Co₂ITb₂ (space group P6₃/mmc) / r2SCAN / real part of the dielectric constant at a wavelength of 633 nm 6.8 / imaginary dielectric function ε2(633 nm) 14
O₆Sr₂TiZr (space group C2/m) / PBEsol / frequency of the lowest Γ-point optical mode (negative values denote imaginary frequencies) 60.79 cm⁻¹ / orientationally averaged electronic relative permittivity εr,∞ 5.363 / direction-averaged n(0) 2.316
barium fluorogermanate (space group Fm3̄m) / LDA (remark: without LO-TO splitting) / highest Γ-point phonon frequency 641 cm⁻¹
F₇K₃N₂O₆Sb₂ (space group C2/m) / r2SCAN shifted to the HSE06 gap / refractive index extrapolated to infinite wavelength 1.62 / electronic part of the relative permittivity (εel) 2.62 / n at 589 nm 1.64 / birefringence Δn at long wavelengths 0.165 / birefringence (λ = 589 nm) 0.183 / Abbe's number 37
Pnma Pt2Ge3(100) on P63/mmc Zr(10-10) / r2SCAN+rVV10 / shortest interatomic distance across the interface 2.58 Å
manganese disulphide (space group R3̄m), ε_biax = +1.2% in the (0001) plane / r2SCAN / net magnetic moment μ 1.00 μB per atom
LiMoP2O7 (space group P21) / r2SCAN+U / net magnetic moment μ 0.27 μB per atom
vertical MoSe₂/MoSi₂N₄ heterostructure of monolayers / r2SCAN+rVV10 with HSE06 band edges (remark: this method failed a lab check: barrier for holes) / barrier height for holes going from MoSi₂N₄ to MoSe₂ -0.396 eV
hcp argon, pressure: 4 GPa / rVV10 / effective mass of electrons 0.46 m0; vs experimental value: Ar (solid, Fm-3m) at ambient pressure: electron mass 0.45 m_e (from Wannier series of methyl iodide impurity, impurity absorption spectra)
C7H8Cl2O4 (space group C2) / r2SCAN+rVV10 / per-atom electron population of the occupied Cl(3p) states 5.1 / occupied Cl 3p band center relative to the valence band maximum -2.23 eV
As₄Be₂SiSn (space group I4̄) / GW (G0W0 from r2SCAN) / computed minimum vertical gap between the valence and conduction bands 1.92 eV / quasiparticle renormalization factor Z at the VBM 0.78 / quasiparticle residue at the bottom of the conduction band 0.79 / computed Eg^SOC 1.44 eV / computed smallest direct gap including spin–orbit coupling (SOC) 1.81 eV
Ba₃CaHf₂S₈ (space group P3̄m1) / GW (G0W0 from HSE06) / computed E_gap 4.00 eV